DFT results

Within r2SCAN+rVV10, cubic CsRbTe in #216 is found to have a net moment of 0.00 μB/atom. phenacite-type Ge3N4 was studied in r2SCAN+rVV10, where its net moment equals 0.00 μB/atom. Within r²SCAN, orthorhombic Sc6Co2Sn in #71 is found to have a net moment of 0.01 μB/atom. Within r²SCAN, Eu3Ga2P4 in C2/c is found to have a net moment of 2.33 μB/atom. Within r2SCAN+U, cubic Ba4MnTa3O12 in #229 is found to have a net moment of 0.20 μB/atom. Within r²SCAN, monoclinic PdPO4·H2O in #15 is found to have a net moment of 0.00 μB/atom. tetragonal Zn2VS4 in #82 was studied in AM05, where its net moment equals 0.14 μB/atom. The (001) surface of Mn3Si in Pmmn (12.7 Å film) was studied in GGA-PBEsol (remark: doubtful), where its net moment equals 0.31 μB/atom. triclinic FeV(P2O7)2 in #1 was studied in r2SCAN+U, where its net moment equals 0.00 μB/atom. cubic CrCoRuAl in #216 was studied in r²SCAN, where its net moment equals 0.00 μB/atom. TlB4O6 in R-3 was studied in r²SCAN, where its net moment equals 0.00 μB/atom. Within GGA-PBEsol, CaMn2O5 in Pmmn is found to have a net moment of 0.00 μB/atom. Within r2SCAN+U, LaMgCrSnO6 in Pc is found to have a net moment of 0.30 μB/atom. Within r2SCAN+rVV10, monoclinic RbGdSiSe4 in #4 is found to have a net moment of 0.00 μB/atom. Within r²SCAN, tetragonal Ni6As in #123 is found to have a net moment of 0.00 μB/atom. orthorhombic Sr2SbF in #63 was studied in r²SCAN, where its net moment equals 0.00 μB/atom. Sb2Po2Se in R-3m was studied in r2SCAN+D4, where its net moment equals 0.00 μB/atom. triclinic C30H18CuN2O8Re2S10 in #2 was studied in r2SCAN+rVV10, where its net moment equals 0.01 μB/atom. orthorhombic Fe5Ir3 in #65 was studied in r²SCAN, where its net moment equals 2.31 μB/atom. Within r²SCAN, monoclinic Sc3Zr2 in #15 is found to have a net moment of 0.00 μB/atom. HfWCu4 in F-43m was studied in HSE03, where its net moment equals 0.55 μB/atom. As measured, Ni (Fm-3m) has a saturation moment per atom of 0.6 μB (fcc). fcc Ni was studied in HSEsol, where its net moment equals 0.83 μB/atom. Within r²SCAN, MnIr2 in I4/mmm is found to have a net moment of 0.00 μB/atom. trirutile NiSb2O6 was studied in r2SCAN+U, where its net moment equals 0.00 μB/atom. Within r²SCAN, ZnNi2S4 in Fd-3m is found to have a net moment of 0.29 μB/atom. As measured, BiCrO3 (C2/c) has a saturation moment per atom of 0.01 μB (in a saturating field, approximate weak net moment of antiferromagnet, below 120 K). Within r2SCAN+U, BiCrO3 in P21/c is found to have a net moment of 0.00 μB/atom. rhombohedral CsNdTe2 in #166 was studied in r2SCAN+rVV10 (remark: 4f moments left out), where its net moment equals 0.00 μB/atom. Within r²SCAN, Mg2Si5As8 in P-42m is found to have a net moment of 0.00 μB/atom. layered LiNbO2 was studied in r²SCAN, where its net moment equals 0.00 μB/atom. Within r2SCAN+U+rVV10, cubic Fr2WI6 in #225 is found to have a net moment of 0.00 μB/atom. monoclinic Zr2CrWN4 in #12 (on the lattice of Zr2TiWN4) was studied in r²SCAN, where its net moment equals 0.36 μB/atom. orthorhombic Ti5Al in #65 was studied in r²SCAN, where its net moment equals 0.00 μB/atom.